Calculated properties

r2SCAN gives orthorhombic Sc5Si2Te2 (Cmce, orthorhombic) a logarithmic volume derivative of the magnetic moment of 1.18 and a bulk modulus −V(∂P/∂V) of 75.5 GPa.
r2SCAN gives MnAu8In2 (Immm) a logarithmic volume derivative of the magnetic moment of 0.18 and a bulk modulus −V(∂P/∂V) of 120 GPa.
r2SCAN predicts that monoclinic Fe2Sb3Se (Pm, monoclinic) has a logarithmic volume derivative of the magnetic moment of 3.60 and a bulk modulus −V(∂P/∂V) of 58.8 GPa.
r2SCAN predicts that MnPd14Sb (P4/mmm) has a logarithmic volume derivative of the magnetic moment of 0.25 and a bulk modulus −V(∂P/∂V) of 174 GPa.
r2SCAN gives orthorhombic LaYGaGe (Amm2, orthorhombic) a logarithmic volume derivative of the magnetic moment of 2.33 and a bulk modulus −V(∂P/∂V) of 67.3 GPa.
r2SCAN predicts that cubic HfCoRhAl (F-43m, cubic) has a logarithmic volume derivative of the magnetic moment of 1.28 and a bulk modulus −V(∂P/∂V) of 182 GPa.
r2SCAN predicts that AgRh5S8 (F-43m) has a logarithmic volume derivative of the magnetic moment of 0.13 and a bulk modulus −V(∂P/∂V) of 117 GPa.
r2SCAN gives CsCl-type CoGa a logarithmic volume derivative of the magnetic moment of 2.67 and a bulk modulus −V(∂P/∂V) of 183 GPa.